First-principles data

We ran PET-MAD-S 1.6 (machine-learned potential) on TlGaAs₂ [P4/mmm] and found that its cell volume (Z = 1) is 92.74 Å³.

We ran MACE-MPA-0 (machine-learned potential) on Sn₅S₃Se₂ [R3̄m] and found that its cell volume (hexagonal axes) is 783.9 Å³ and its number of formula units Z is 3.

We ran MACE-MPA-0 (machine-learned potential) on NiAg [R-3m] and found that its cell volume (hexagonal axes, 6 atoms) is 87.18 Å³.

We ran r²SCAN+SOC on WMo3 [Immm] and found that its cell volume is 125.7 Å³ and its number of atoms in the cell is 8.

We ran PET-OMAD-S (machine-learned potential) on KBiHf₂O₆ [Amm2] and found that its cell volume is 279.0 Å³ and its number of atoms in the cell is 20.

When MgGa4Al [C2/m] is calculated with r²SCAN, the cell volume (12 atoms) is 217.3 Å³.

When Sc3InBN5 [Imm2] is calculated with r²SCAN+SOC, the cell volume is 228.3 Å³, the number of atoms in the cell is 20 and the volume per atom is 11.42 Å³.

When ZnAlMoS₄ [Imm2] is calculated with r²SCAN, the cell volume is 512.7 Å³ and the number of formula units Z is 4.

We ran GGA-PBEsol on SnO2 [P3221] and found that its cell volume is 148.1 Å³ and its number of atoms in the cell is 9.

When KBa3BiZn2Ge3O14 [P21] is calculated with r²SCAN, the cell volume (48 atoms) is 804.5 Å³.

We ran r²SCAN on Mo₂Ni₃Au₃ [Pmmn] and found that its cell volume (Z = 2) is 228.8 Å³ and its volume per atom is 14.30 Å³.

When BiSbGe₂O₇ [C2] is calculated with HSE, the cell volume is 318.4 Å³ and the number of atoms in the cell is 22.

When CaZnGe [P6₃/mmc] is calculated with BEEF-vdW, the cell volume (Z = 2) is 135.8 Å³.

We ran r²SCAN on Ca₂MgAl [Fm3̄m] and found that its cell volume is 444.5 Å³ and its number of atoms in the cell is 16.

We ran LDA on Cd4S3Te [Amm2] and found that its cell volume is 424.2 Å³ and its number of formula units Z is 2.

We ran GFN1-xTB (tight binding) on AlW₆ [Fmmm] and found that its cell volume is 469.8 Å³, its number of formula units Z is 4 and its volume per atom is 16.78 Å³.

When TaNbO5 [P2/m] is calculated with GGA-PBEsol, the cell volume (Z = 2) is 192.5 Å³.

We ran HSE on Ba₃As₂ [P3̄m1] and found that its cell volume is 190.6 Å³, its number of atoms in the cell is 5 and its volume per atom is 38.12 Å³.

We ran MEAM (force field) on wurtzite AlN [P63mc] and found that its cell volume (4 atoms) is 41.76 Å³.

We ran SevenNet-l3i5 (machine-learned potential) on Y3Cu2In3 [P-62m] and found that its cell volume (8 atoms) is 183.8 Å³.

We ran r²SCAN on Th₃Cd₂C [Pmmm] and found that its cell volume is 302.5 Å³ and its number of formula units Z is 2.

We ran MACE-MPA-0 (machine-learned potential) on Ca₂Cu₃Zn [P6₃/mmc] and found that its cell volume is 219.9 Å³ and its number of atoms in the cell is 12.

We ran LDA on HfSnSe₄ [P3̄m1] and found that its cell volume is 144.1 Å³, its number of formula units Z is 1 and its volume per atom is 24.02 Å³.

We ran HSE on CsSbO₂ [C2/c] and found that its cell volume is 396.9 Å³ and its number of atoms in the cell is 16.

When LaFeCoB₂ [I4̄m2] is calculated with MACE-MPA-0 (machine-learned potential), the cell volume is 132.1 Å³ and the number of atoms in the cell is 10.

When Te₂MoO₉ [Cmmm] is calculated with GGA-PBEsol (remark: doubtful), the cell volume is 353.6 Å³ and the number of formula units Z is 2.

When α-BeI₂ [Ibam] is calculated with MACE-MPA-0+D3(BJ) (machine-learned potential), the cell volume is 385.8 Å³, the number of atoms in the cell is 12 and the volume per atom is 32.15 Å³.

We ran GGA-PBEsol on Cs6HgTl6Ge6 [R-3] and found that its cell volume (hexagonal axes, Z = 3) is 2173 Å³.

We ran r²SCAN+D3 on AlSb [F-43m] and found that its cell volume (Z = 4) is 232.5 Å³.

When ordered Ga₀.₅Al₀.₅N [Pmc2₁] is calculated with rSCAN, the cell volume (8 atoms) is 86.95 Å³.

When ordered Sc₂Sn₀.₅Ge₀.₅Se [P2/m] is calculated with AM05, the cell volume (8 atoms) is 170.5 Å³.

We ran LDA on cubic ScF₃ and found that its cell volume (4 atoms) is 62.59 Å³ and its volume per atom is 15.65 Å³.